Calculations on trigonal Ga2NSb in P3m1, #156 with DFT (r2SCAN) yield a unit-cell volume (Z = 1) of 76.35 Å³.
Calculations on orthorhombic DyRu2Si2 in Fmmm, #69 with DFT (PBEsol) yield a unit-cell volume of 325.3 Å³, a number of atoms in the cell of 20 and a volume per atom of 16.26 Å³.
Calculations on cubic PuB12 in Fm-3m, #225 with hybrid DFT (HSE06) yield a unit-cell volume (52 atoms) of 413.8 Å³.
Calculations on trigonal VSn4S6Se4 in P3m1, #156 with r2SCAN+D3(BJ) yield a unit-cell volume of 348.6 Å³ and a number of atoms in the cell of 15.
Calculations on Pt3Ag5 in Cmmm with hybrid DFT (HSE06) yield a unit-cell volume (16 atoms) of 264.5 Å³ and a volume per atom of 16.53 Å³.
With hybrid DFT (HSE06), we obtain for rhombohedral ZnHgO2 in R-3m, #166 a unit-cell volume (hexagonal axes) of 164.0 Å³ and a number of formula units Z of 3.
Calculations on rhombohedral Li2BiNbO6 in R3, #146 with DFT (PBE) yield a unit-cell volume (hexagonal axes) of 342.2 Å³, a number of formula units Z of 3 and a volume per atom of 11.41 Å³.
With DFT (r2SCAN), we obtain for monoclinic Li2In2AlGe2As in Cc, #9 a unit-cell volume of 690.6 Å³ and a number of atoms in the cell of 32.
Calculations on tetragonal Nb2RuNiSn2 in I-42d, #122 with r2SCAN+rVV10 yield a unit-cell volume of 445.3 Å³, a number of formula units Z of 4 and a volume per atom of 18.55 Å³.
Calculations on trigonal InCdGaF6 in P312, #149 with DFT (PBEsol) yield a unit-cell volume of 152.0 Å³, a number of formula units Z of 1 and a volume per atom of 16.88 Å³.
With DFT (PBEsol), we obtain for CsLiAgCl2I in P21 a unit-cell volume (12 atoms) of 376.7 Å³.
With SCAN+rVV10, we obtain for LaReIn5 in P4/mmm a unit-cell volume of 169.0 Å³ and a number of atoms in the cell of 7.
Calculations on rhombohedral NiH3 in R-3c, #167 with DFT (PBEsol) yield a unit-cell volume (hexagonal axes) of 141.0 Å³ and a number of formula units Z of 6.
With r2SCAN+D3(BJ), we obtain for tetragonal InGaAl2N4 in I-4, #82 a unit-cell volume of 186.8 Å³, a number of formula units Z of 2 and a volume per atom of 11.68 Å³.
Calculations on cubic Y4AuAl12 in Im-3m, #229 with DFT (r2SCAN) yield a unit-cell volume (34 atoms) of 648.0 Å³ and a volume per atom of 19.06 Å³.
Calculations on tetragonal Sc5PtAu4 in P4/mmm, #123 with DFT (r2SCAN) yield a unit-cell volume (Z = 1) of 190.4 Å³.
Calculations on monoclinic Pt4GeSi3 in Pm, #6 with DFT (PBE) yield a unit-cell volume of 126.1 Å³ and a number of formula units Z of 1.
Calculations on monoclinic Na2Ca3Sb4 in P21/c, #14 with DFT (PBEsol) yield a unit-cell volume (18 atoms) of 512.5 Å³ and a volume per atom of 28.47 Å³.
Calculations on Nb2TaMo6 in C2/m with DFT (r2SCAN) yield a unit-cell volume (Z = 2) of 293.8 Å³.
Calculations on monoclinic SrCaCd4Sb4 in C2/m, #12 with AM05 yield a unit-cell volume of 572.5 Å³, a number of atoms in the cell of 20 and a volume per atom of 28.63 Å³.
Calculations on hcp Cd with WC yield a unit-cell volume (2 atoms) of 41.03 Å³.
Calculations on rhombohedral HgHfCl6 in R-3, #148 with r2SCAN+rVV10 yield a unit-cell volume (hexagonal axes) of 594.7 Å³ and a number of atoms in the cell of 24.
With DFT (r2SCAN), we obtain for monoclinic SrSc2SiO6 in P21/c, #14 a unit-cell volume (40 atoms) of 516.0 Å³.
Calculations on B33 ZrNi with EAM (force field) (remark: doubtful: it relaxed to a cell whose proportions differ from the given one's by over 8%) yield a unit-cell volume (Z = 4) of 126.7 Å³ and a volume per atom of 15.84 Å³.